DFT results

Within r2SCAN, MgCoAs [Pnma, No. 62] is found to have a closest Co–As contact distance of 2.36 Å and a closest Mg–Co contact distance of 2.72 Å.
Pd<sub>2</sub>AgSn<sub>4</sub> [R-3m, No. 166] was studied in r2SCAN+D3(BJ), where its volume equals 21.6 A^3/atom.
Within r2SCAN, SrCu<sub>3</sub>Ga<sub>2</sub> [P6/mmm, No. 191] is found to have a Sr 4d projected DOS at the Fermi level (states/eV per Sr atom) of 0.97, a Cu 3d projected DOS at the Fermi level (states/eV per Cu atom) of 0.10, a Ga 4s projected DOS at the Fermi level (states/eV per Ga atom) of 0.077 and a Ga 4p projected DOS at the Fermi level (states/eV per Ga atom) of 0.49.
Within r2SCAN+rVV10, La<sub>4</sub>GeSe<sub>3</sub> [I4/mmm, No. 139] is found to have a La 5d PDOS per atom integrated over occupied states of 2.0, a La 4f PDOS per atom integrated over occupied states of 0.2, a lanthanum 4f band centre (filled states only, Fermi level at zero) of -2.24 eV, a Ge 4s PDOS per atom integrated over occupied states of 1.3, a germanium 4s band centre (filled states only, Fermi level at zero) of -7.84 eV and a Ge 4p PDOS per atom integrated over occupied states of 3.0.
Within r2SCAN, the (122) surface of V<sub>2</sub>FeGe [Ama2, No. 40] is found to have a surface energy σ of 2.24 J/m^2.
ZrCrSi<sub>2</sub> [Immm, No. 71] was studied in r2SCAN, where its average Bader charge of Zr equals 1.48 e, its average Bader charge of Cr equals 0.31 e and its average Bader charge of Si equals -0.90 e.
Within r2SCAN, zinc fluoride [Pbcn, No. 60] is found to have a vibrational contribution to the free energy at 50 K of 48 meV per atom, a vibrational contribution to the free energy at 100 K of 46 meV per atom, a vibrational contribution to the free energy at 200 K of 34 meV per atom, a vibrational contribution to the free energy at 298 K of 13 meV per atom, a vibrational contribution to the free energy at 600 K of -91 meV per atom and a vibrational contribution to the free energy at 1000 K of -288 meV per atom.
Within HSE06, AgTe<sub>2</sub> [Pa-3, No. 205] is found to have a calculated electronic band gap of 0.00 eV.
SrAlSi [P-6m2] was studied in r2SCAN, where its root-mean-square displacement of Sr along one axis at 298 K equals 0.093 Å, its root-mean-square displacement of Al along one axis at 298 K equals 0.115 Å and its root-mean-square displacement of Si along one axis at 298 K equals 0.100 Å.
Within r2SCAN, Li2AgSiF8 [Cmmm] is found to have an enthalpy of formation of -2.82 eV per atom.
thulium monosulfide [Fm-3m, No. 225] was studied in r2SCAN, where its bulk elastic modulus equals 112 GPa.
RbScSiSe<sub>4</sub> [P2<sub>1</sub>/m, No. 11] was studied in HSE06, where its calculated direct band gap equals 2.39 eV and its calculated band gap in the presence of spin-orbit coupling equals 2.29 eV.
Nb<sub>8</sub>Ga [Fmmm, No. 69] was studied in r2SCAN, where its single-crystal elastic constant C11 equals 245 GPa, its single-crystal elastic constant C12 equals 141 GPa, its single-crystal elastic constant C13 equals 135 GPa, its single-crystal elastic constant C22 equals 233 GPa, its single-crystal elastic constant C23 equals 143 GPa and its single-crystal elastic constant C33 equals 240 GPa.
A V_Ni center in orthorhombic barium nickel oxide (BaNiO2) [Cmcm] was studied in r2SCAN with HSE06 band edges (remark: further charges may be stable), where its E(-/2-) - E<sub>VBM</sub> equals 0.47 eV and its E<sub>CBM</sub> - E(-/2-) equals 2.21 eV.
Within r2SCAN, Y2SnGe [P21/m] is found to have a bulk elastic modulus of 76 GPa.
The (100) surface of Li<sub>3</sub>BrI<sub>2</sub> [Imm2, No. 44] (10.9 Å slab) was studied in r2SCAN, where its valence band maximum below the vacuum level equals 6.85 eV.
Within r2SCAN, CaMgPd<sub>5</sub>P<sub>2</sub> [P4/mmm, No. 123] is found to have an average atomic basin volume of calcium from Bader analysis of 12.2 Å³, an average atomic basin volume of magnesium from Bader analysis of 5.6 Å³, an average atomic basin volume of palladium from Bader analysis of 18.4 Å³ and an average atomic basin volume of phosphorus from Bader analysis of 16.0 Å³.
Within r2SCAN, NdScO3 [Pnma] (at 600 K) is found to have a median mean free path Λ of thermal energy carriers of 31 nm, a median speed of heat-carrying phonons of 3.2 km s⁻¹ and a median lifetime of heat-carrying phonons of 7.3 ps.
Within r2SCAN+rVV10, Sc<sub>2</sub>GaS [Cmcm, No. 63] is found to have a G-modulus of 62 GPa and an elastic modulus (E) of 152 GPa.
ScInIrO<sub>6</sub> [P-31c, No. 163] (at 600 kelvin) was studied in r2SCAN, where its frequency below which phonons contribute 50% of κ<sub>L</sub> equals 65 cm-1 and its frequency below which phonons contribute 90% of κ<sub>L</sub> equals 155 cm-1.
Within HSE06 with spin–orbit coupling, valence-band holes in lanthanum tantalate [I4<sub>1</sub>/a, No. 88] is found to have a S (300 K, doping 1e+18 cm⁻³) of 771 μV/K, a S (300 K, doping 1e+19 cm⁻³) of 572 μV/K, a S (300 K, doping 1e+20 cm⁻³) of 375 μV/K and a S (300 K, doping 1e+21 cm⁻³) of 181 μV/K.
monoclinic nickel diphosphide [C2/c, No. 15] (at 600 kelvin) was studied in r2SCAN, where its frequency below which phonons contribute 50% of κ<sub>L</sub> equals 92 cm-1 and its frequency below which phonons contribute 90% of κ<sub>L</sub> equals 200 cm-1.
Rb<sub>3</sub>AcU<sub>2</sub>Se<sub>6</sub> [C2/m, No. 12] was studied in r2SCAN+rVV10, where its enthalpy of formation equals -1.77 eV per atom.
melt-quenched amorphous Al<sub>14.2</sub>Sn<sub>13.1</sub>In<sub>10.1</sub>O<sub>62.6</sub> was studied in r2SCAN+rVV10 (remark: a learned potential made the glass), where its mass density (ρ) equals 5.61 g/cm³.
sudovikovite (platinum diselenide) was studied in r2SCAN with spin–orbit coupling (remark: The undoped crystal's own electrons and holes change the coefficient by 10 μV/K or more up to 10²⁰ per cm³ at 300 K, up to 10²⁰ at 600 K and up to 10²¹ at 900 K, and the second set's often at heavier doping and lower temperature too. Those values, of which some even have their sign reversed, hang on the overlap, and on giving electrons and holes the same relaxation time. r2SCAN can close a real gap. HSE06 gives these bands no gap), where its Seebeck coefficient along a at zero doping and T = 300 K equals -64 μV/K, its Seebeck coefficient along a at zero doping and T = 600 K equals -88 μV/K, its Seebeck coefficient along a at zero doping and T = 900 K equals -80 μV/K, its intrinsic S<sub>cc</sub>(300 K) equals -45 μV/K, its intrinsic S<sub>cc</sub>(600 K) equals -75 μV/K and its intrinsic S<sub>cc</sub>(900 K) equals -82 μV/K.
Sr on Hf's site next to Ti on Hf's site in HfO2 [Pca21] was studied in r2SCAN (remark: the host may rearrange around Sr_Hf–Ti_Hf(+2); the host may rearrange around Sr_Hf(+2)), where its E<sub>bind</sub> (positive = bound) for Sr<sub>Hf</sub><sup>2+</sup> + Ti<sub>Hf</sub><sup>0</sup> ⇌ (Sr<sub>Hf</sub>-Ti<sub>Hf</sub>)<sup>2+</sup> equals 0.49 eV.
Within r2SCAN, LiLa<sub>2</sub>VO<sub>6</sub> [P-1, No. 2] is found to have a magnitude of the V quadrupole coupling constant of 5.19 MHz and a max. NQR freq. (V) of 1.09 MHz.
BaMg<sub>2</sub>Au<sub>4</sub>Al [R-3m, No. 166] was studied in r2SCAN, where its volume-normalized absorption cross section of a small nanosphere in water (400–700 nm) equals 15 μm²/μm³ and its volume-normalized absorption cross section of a small nanosphere in water (700–1350 nm) equals 4.5 μm²/μm³.
Within PET-MAD-S 1.6 (machine-learned potential), CsTlCuAgBr3Cl [P1] is found to have a volume of 34.6 A^3/atom.
ZrTa<sub>2</sub>Al<sub>4</sub> [I4/mmm, No. 139] was studied in SG4, where its enthalpy of formation equals -0.36 eV per atom.
Sc<sub>2</sub>TiZnO [P4/mmm, No. 123] was studied in r2SCAN (remark: metallic, and in good metals electrons carry most of the heat), where its K/μ equals 1.72, its compressional wave velocity equals 6.65 km s⁻¹, its shear-wave speed c<sub>s</sub> equals 3.81 km s⁻¹, its Debye sound velocity v<sub>D</sub> equals 4.23 km s⁻¹, its T<sub>D</sub> equals 505 K and its lower limit of lattice thermal conductivity equals 1.3 W m⁻¹ K⁻¹.
Within r2SCAN, MnAu<sub>2</sub>Ga [Fm-3m, No. 225] (under uniaxial strain of +2.4% in the [110] direction, other dimensions fixed) is found to have a lowest Γ-point phonon frequency excluding acoustic modes (imaginary reported as negative) of 64.33 cm-1.